Computed values

Within r²SCAN, the (100) surface plane of WTi5Ge2Si2 (space group Cmmm) (3.5 Å thick) is found to have a mean distance to the nearest neighbour of 2.637 Å, a distance between the film's outermost nuclei of 2.642 Å and a shortest distance between two atoms of 2.441 Å.
SnIr7 (space group Fm-3m) (+2.4% axial strain along [110] at fixed cross-section) was studied in r²SCAN, where its mean distance to the nearest neighbour equals 2.760 Å, its shortest distance from Ir to its first shell of neighbours equals 2.760 Å and its longest distance from Ir to its first shell of neighbours equals 2.826 Å.